Calculations on a sheet of ScSb3Se4Te2 (+3% uniaxial strain in its plane, at right angles to a shortest lattice vector, other dimensions held) with MACE-MPA-0+D3(BJ) (machine-learned potential) yield a strain energy per atom of 4.567 meV atom⁻¹ and a uniaxial membrane stress (negative in compression) of 1.662 N/m. With r²SCAN+rVV10, we obtain for amorphous Zr-Ga-Nb-O (cation ratio Zr:Ga:Nb = 76:17:7) (remark: a learned potential made the glass) a density of 5.458 g/cm^3, a Young's modulus of 131.950 GPa, a ⟨CN_cation⟩ of 6.178, an average bond length d_avg of 2.089 Å and a formation energy E_f of -3.352 eV atom⁻¹. With r²SCAN, we obtain for Ca2MgF6 (P42/mnm) an energy above the hull (EAH) of 70 meV atom⁻¹, a crystal binding energy relative to isolated atoms of 5.28 eV atom⁻¹ and a density of 2.88 g/cm^3. With PET-OMat-S (machine-learned potential), we obtain for Ga3La4Si5 (Cm) an atomic volume of 22.4 Å³/atom. With r²SCAN, we obtain for VTaB4 (P6/mmm) a ρ0λ along c of 8.031 10⁻¹⁶ Ω m². With r²SCAN, we obtain for Pt5MgTe (P4/mmm) (remark: metallic, and in good metals electrons carry most of the heat) a Pugh ratio (K/G) of 2.81, a longitudinal sound velocity of 4.14 km s⁻¹, a S-wave velocity VS of 2.03 km s⁻¹, a mean sound velocity vm of 2.28 km s⁻¹, a TD of 264 K and a minimum lattice thermal conductivity κ_min of 0.69 W m⁻¹ K⁻¹. With r²SCAN+U, we obtain for Ga4NiMgO8 (R3m) a shear elastic modulus of 86.5 GPa, a Young's modulus of 226 GPa, a Poisson's ratio ν of 0.31, a density of 5.68 g/cm^3, a bulk modulus B of 194 GPa and an elastic anisotropy (universal index) of 0.69. With r²SCAN, we obtain for GaCu2 (Pnma) a principal EFG component Vzz at the Ga site of -1.90 ×10²¹ V/m², an asymmetry parameter of the electric field gradient at Ga of 0.93, an absolute value of eQV_zz/h at the gallium nucleus of 7.86 MHz and a highest Ga NQR frequency of 4.46 MHz. With PBEsol, we obtain for YAgHfS4 (Imma) a lowest Γ-point phonon frequency excluding acoustic modes (imaginary reported as negative) of 41.90 cm-1, a lattice thermal conductivity (κxx + κyy + κzz)/3 at room temperature of 2.214 W m⁻¹ K⁻¹ and an average lattice thermal conductivity of the isotopically pure crystal at room temperature of 2.218 W m⁻¹ K⁻¹. With r²SCAN+SOC, we obtain for CB electrons in Bi2Mg6PN (Fm-3m) (remark: The undoped crystal's own electrons and holes change the coefficient by 10 μV/K or more up to 10¹⁸ per cm³ at 900 K, and the second set's often at heavier doping and lower temperature too. Those values hang on the gap, and on giving electrons and holes the same relaxation time. r2SCAN usually makes a gap too narrow. HSE06 gives these bands a gap of 0.61 eV) a Seebeck coefficient S at T = 600 K and doping concentration 1e+18 cm⁻³ of -492 μV/K, a Seebeck coefficient S at T = 600 K and doping concentration 1e+19 cm⁻³ of -310 μV/K and a Seebeck coefficient S at T = 600 K and doping concentration 1e+20 cm⁻³ of -147 μV/K. With SG4, we obtain for BePb3SSe3 (Cm) a theoretical direct band gap of 1.212 eV. With r²SCAN+rVV10, we obtain for a dilute solid solution of zirconium in hexagonal Sb2Te (remark: it replaces Sb; with a chemical potential of 0.0 eV for the replaced atom) an E_sol relative to the pure solute element of -1.75 eV. With PBEsol, we obtain for MoCs2Br5 (P4/mmm) (remark: not the ground state) a lowest Γ-point phonon frequency excluding acoustic modes (imaginary reported as negative) of -40.77 cm-1. With r²SCAN+rVV10, we obtain for Ni2Ti2SiGe (P21/m) (2 + 2 superlattice) an E_form of -0.81 eV atom⁻¹. With r²SCAN, we obtain for Pt5Sr2Ge4 (Fmmm) a free-carrier plasma frequency of 3.78 eV, an RMS Fermi velocity of 4.83 ×10⁵ m/s, a bulk resistivity × electron mean free path of 18.4 ×10⁻¹⁶ Ω m², a lowest Drude plasma frequency of 2.65 eV, a maximum plasma frequency of 5.28 eV and a ρλ product along the best axis of 10.8 ×10⁻¹⁶ Ω m². Calculations on PtGa2Br8 (C2/m) with HSE06 yield a theoretical direct gap Eg^dir of 3.31 eV, a theoretical SOC-corrected band gap of 3.13 eV and a theoretical minimum direct band gap with spin-orbit coupling of 3.14 eV. With r²SCAN, we obtain for Ga3IrBa2 (P63/mmc) a first-neighbor distance r(Ga–Ga) of 2.62 Å, a nearest-neighbour Ir–Ga distance of 2.64 Å and a nearest-neighbour Ba–Ga distance of 3.28 Å. With rVV10, we obtain for GeSSe (P21/m) a lowest Γ-point phonon frequency excluding acoustic modes (imaginary reported as negative) of 77.54 cm-1. With r²SCAN, we obtain for PaBeSrN3 (P21/m) an effective mass of holes in the [101] direction of 0.84 m_e, a hole effective mass along the b axis of 1.7 m_e and a hole effective mass at 3° from [10−1] of 5.5 m_e. Calculations on K2B2Se7 (C2/c) with r²SCAN+rVV10 yield a mean Bader atomic volume of potassium of 21.8 Å^3, a mean Bader atomic volume of boron of 6.4 Å^3 and a mean Bader atomic volume of selenium of 32.2 Å^3. With r²SCAN, we obtain for BaRu2P2 (I4/mmm) an E_form of -1.09 eV atom⁻¹. With HSE06, we obtain for Mg2SiO4 (P-3m1) (+1.2% uniaxial strain along [11-20]) a theoretical direct band gap of 6.635 eV. Experimentally, unstrained Mg2SiO4 (forsterite, olivine, Pnma) has a band gap of 8.8 eV (approximate). Calculations on WTl2I2Cl4 (C2/m) with r²SCAN+U+rVV10 shifted to the HSE06 gap yield a theoretical absorption edge offset above Eg of 1.85 eV, a threshold energy for direct absorption of 10 per micrometer of 3.22 eV, a 589 nm absorption coefficient due to k-conserving transitions of 0.90 per μm and a theoretical maximum power conversion efficiency of a 0.5 μm thick solar cell from direct absorption of 6.0 %. Calculations on Sc2SeS2 (Immm) with AMSET without the carriers' screening of phonons (r²SCAN's bands fitted to HSE06's, with spin-orbit coupling) yield an electron mobility at 600 K (AMSET) of 19 cm²/Vs, a maximum n-type power factor at 600 K (AMSET) of 16.2 μW/(cm K²), a S (AMSET, ne = 10¹⁹ cm⁻³, T = 600 K) of -367 μV/K, a maximum figure of merit zT under electron doping at 600 K using an assumed lattice thermal conductivity of 0.48, an AMSET electron mobility along the second-best axis at 600 K of 14 cm²/Vs and a polar optical phonon scattering rate of electrons in the pure crystal at 600 K of 167.8 per ps.